Calculated properties

[r²SCAN+rVV10] amorphous La47Hf30Al23 oxide (remark: a learned potential made the glass): cv (harmonic, 100 K) = 0.154 kJ/(kg K), cv (harmonic, 150 K) = 0.222 kJ/(kg K), cv (harmonic, 200 K) = 0.274 kJ/(kg K), cv (harmonic, 250 K) = 0.311 kJ/(kg K), cv (harmonic, 300 K) = 0.339 kJ/(kg K), cv (harmonic, 400 K) = 0.373 kJ/(kg K)
[DFT (r2SCAN)] GaNb2V3 (space group P6_3/mmc): mean imaginary dielectric constant ε₂ due to interband transitions at wavelengths of 800 to 2500 nm = 53
[r²SCAN+rVV10] Au3MnTe4 (space group P-43m) (remark: metallic, and in good metals electrons carry most of the heat): Pugh's ductility index (B/G) = 2.64, longitudinal wave velocity = 2.50 km s⁻¹, shear wave velocity = 1.25 km s⁻¹, vm = 1.41 km s⁻¹, Debye temperature = 140 K, minimum lattice thermal conductivity = 0.31 W/m·K
[DFT (r2SCAN)] Ca6Ga5Mg (space group Cmmm): C55 = 43.3 GPa, C66 = 11.2 GPa
[r²SCAN+rVV10 shifted to the HSE06 gap] Cs3HfLa3S8 (space group R-3m): refractive index perpendicular to the c axis at 589 nm = 2.34, refractive index at 589 nm for light polarized along c = 2.18
[DFT (r2SCAN)] MgSc4Si2 (space group Ibam) (remark: the magnetic order is undecided): largest atomic magnetic moment = 0.18 μ_B, saturation magnetic polarisation Js = 0.00 T, spin polarization ratio at the Fermi energy (absolute value) = 0.00 %, ferromagnetic stabilization energy relative to the lowest competing magnetic order = -1 meV per magnetic atom
[r²SCAN+rVV10 with HSE06 band edges] MoS4W (space group Amm2), Pm(W) defect (remark: further charges may be stable; 4f levels left out): ε(-/0) − Ev = 0.10 eV, Ec − ε(-/0) = 1.43 eV
[SG4] Rb2KTeH (space group P4/mmm), +2% uniaxial strain along [100]: frequency of the lowest Γ-point optical mode (negative values denote imaginary frequencies) = 35.17 cm-1, mean electronic dielectric constant ε∞ = 4.035, n∞ (orientational average) = 2.009
[DFT (r2SCAN)] LiNd3S7Si (space group P6_3): ΔEf = -1.94 eV atom⁻¹
[DFT (r2SCAN)] BPt2Rh4Zr2 (space group I4/mmm): density of states at the Fermi energy including spin-orbit interaction = 0.55 per eV per atom, atomization energy per atom with SOC = 6.36 eV atom⁻¹
[r²SCAN+rVV10] Br2CdO2Pb2 (space group C2/m), absolute temperature 600 K: phonon frequency below which 50% of the heat is carried = 33 cm-1, phonon frequency below which 90% of the heat is carried = 124 cm-1
[r²SCAN+rVV10] AlAsGa2Te3(001) slab (space group Cm) (remark: from the mean of two faces 0.5 eV apart): surface electron affinity at the semilocal level = 4.38 eV, surface ionization potential (semilocal DFT) = 4.85 eV
[DFT (r2SCAN)] Ga2SSi (space group I-42d): frequency of the lowest Γ-point optical mode (negative values denote imaginary frequencies) = 85.17 cm-1
[r²SCAN+rVV10 with HSE06 band edges] AsSbSnZn (space group Cc), As(Sb) defect, at the defect's most favorable μ limit: defect formation energy at mid-gap = 0.03 eV
[DFT (r2SCAN)] Cu3ScZn2 (space group P6_3/mmc): density of states at the Fermi level = 0.50 per eV per atom
[r²SCAN+rVV10 with HSE06 band edges] Im-3m Nb(110) on Ia-3 In2O3(110) (remark: this method failed a lab check: a barrier's change between two metals on one substrate): electron barrier height = -0.561 eV, hole barrier height = 3.16 eV